Compound & Symmetry & System & Theory & Remark & Result \\
\hline
perovskite sodium zinc fluoride & - & electron transport & HSE06 + SOC & - & thermoelectric power at 900 K and a carrier density of 1e+18 cm⁻³ -546 μV K⁻¹; thermoelectric power at 900 K and a carrier density of 1e+19 cm⁻³ -349 μV K⁻¹; thermoelectric power at 900 K and a carrier density of 1e+20 cm⁻³ -165 μV K⁻¹ \\
hexagonal NbMoB$_4$ & P6/mmm, No. 191 & 2/2 superlattice & TPSS & - & electronic density of states near the Fermi level (within about 0.4 eV) 0.429 states/eV per atom \\
Fe3B & Pnma & (010) surface, 9.8 Å film & HSE06 & - & calculated band gap 0.00 eV \\
hexagonal Y$_3$RhIn$_5$ & P-62m, No. 189 & - & r²SCAN & - & electron occupation of the 4d subshell per yttrium atom 2.0; occupied Y 4d band center relative to the Fermi level -1.88 eV; electron occupation of the 4d subshell per rhodium atom 8.4; occupied Rh 4d band center relative to the Fermi level -2.12 eV; electron occupation of the 5s subshell per indium atom 1.0; occupied In 5s band center relative to the Fermi level -6.04 eV \\
cubic Ce$_4$ZnSe$_3$ & Pm-3m, No. 221 & - & r²SCAN+rVV10 & - & volume magnetization μ$_{0M}$ 0.12 T \\
orthorhombic Au$_2$O(SeO$_3$)$_2$ & Pba2, No. 32 & - & r²SCAN+D4 & - & magnetic moment 0.00 Bohr magnetons per atom \\
Pb3ZrTi2O9 & Cm & Tl on Pb's site, site 2a at 0.33 0 0.33 & r²SCAN with HSE06 band edges & further charges may be stable & (−1/+1) thermodynamic transition level above the valence band edge 0.57 eV; (−1/+1) thermodynamic transition level below the conduction band edge 2.81 eV \\
trigonal ordered CoSe$_{0.5}$S$_{1.5}$ & P-3m1, No. 164 & - & r²SCAN+rVV10 & - & bare Drude plasma energy 3.74 eV; minimum unscreened plasma energy over polarizations 2.93 eV; lowest plasmon excitation energy 22.67 eV; percentage of solar radiation absorbed by an opaque slab 46 %; luminous transmittance of a 10 nm thick film 28 %; hyperbolic spectral bandwidth Δ(ħω) 0.00 eV \\
MgCo3Ru3P4 & P-6m2 & - & r²SCAN & - & volume scaling exponent of the magnetic moment 5.56; incompressibility K 207 GPa \\
AgSbSe3 & C2/m & - & r²SCAN+SOC & doubtful: it includes the strain energy of another functional's geometry & ΔE$_f$ -0.14 eV per atom \\
Nb3CrAl2C2 & P3m1 & - & PET-OMat-S (machine-learned potential) & - & lowest zone-centre optic mode frequency (negative when imaginary) 83.26 cm^-1 \\
Ba3Au4In4 & Immm & - & r²SCAN & - & intensity reflection coefficient at 450 nm 55 %; intensity reflection coefficient at 550 nm 52 %; intensity reflection coefficient at 633 nm 51 %; intensity reflection coefficient at 650 nm 52 % \\
BaO$_2$(001) grown on PbSe(100) & - & - & r²SCAN+rVV10 & - & W$_{sep}$ 0.435 J/m2; shortest interatomic distance across the interface 2.93 Å; interfacial dipole -0.441 eV \\
orthorhombic SrIn$_2$Se$_4$ & Fddd, No. 70 & N$_{\mathrm{Se}}$, Wyck. 32h, x/a = 0.01, y/b = 0.0, z/c = 0.16, allowed chemical potentials that minimize the defect's E$_f$ & r²SCAN+rVV10 with HSE06 band edges & - & formation energy at the VBM for charge state +2 2.71 eV; formation energy at the VBM for charge state 0 3.26 eV; formation energy at the VBM for charge state -1 4.13 eV \\
Si$_3$N$_4$ glass & - & Cu$_{\mathrm{i}}$, site average, E$_F$ = E$_v$, relative to fcc Cu metal & r²SCAN & the same calculation in HSE06 failed its lab check in oxides; a learned potential made the glass & defect formation enthalpy in charge state +2 0.74 eV; defect formation enthalpy in charge state +1 0.33 eV; defect formation enthalpy in charge state 0 2.34 eV; defect formation enthalpy in charge state -1 4.14 eV \\
tetragonal zinc titanium nitride (ZnTiN$_2$) & I-42d, No. 122 & - & r²SCAN & signs depend on the cell's orientation & electronic contribution to the electro-optic coefficient r63 -3.55 pm/V; electronic contribution to the electro-optic coefficient r41 -3.31 pm/V \\
TlBaSrYCu2O7 & Pm & - & r²SCAN & - & m$_e$* along b 0.71 m_e; m$_e$*[100] 0.74 m_e \\
W3N & P6322 & at 3 GPa & PET-MAD-S 1.6 (machine-learned potential) & - & average volume per atom 13.0 Å^3/atom \\
YHfIr2Al & I-4m2 & - & MACE-MPA-0 (machine-learned potential) & - & elastic tensor component C$_{44}$ 23.86 GPa; isotropic Poisson ratio (VRH) 0.398; v$_L$ (polycrystal) 3.881 km/s; speed of sound (shear waves, polycrystal) 1.595 km/s; Debye temperature Θ$_D$ from the average sound velocity 198.6 K \\
half-Heusler hafnium nickel tin & - & - & r²SCAN & - & hydrostatic pressure coefficient of the energy gap 5.3 meV/GPa; calculated band gap volume deformation potential -0.74 eV; calculated V(∂E$_g$^dir/∂V) 0.21 eV; incompressibility K 138 GPa \\
LaPd2Ga & Pnma & neutral Ga vacancy, Ga-rich & r²SCAN & - & formation energy before geometry optimization 2.34 eV; ΔM$_{net}$ 0.0 μB \\
tetragonal Fr$_2$VBr$_6$ & I4/mmm, No. 139 & - & r²SCAN+U+rVV10 & - & m* of holes parallel to the (001) plane 2.5 m_e; c-axis hole mass m$_h$,c 1.5 m_e \\
tetragonal ZnGaAlSe$_4$ & I-4, No. 82 & - & HSE06 & - & calculated band gap 2.75 eV \\
CaO$_2$(001) with a Ba$_4$Sb$_2$O(001) overlayer & - & - & r²SCAN+rVV10 with HSE06 band edges & - & hole barrier from Ba$_4$Sb$_2$O into CaO$_2$ 3.41 eV \\